{"formula": "RbTh2PdAs3", "sg": "P-6m2", "xc": "r²SCAN+rVV10", "formation energy with respect to competing phases [meV/atom]": 1}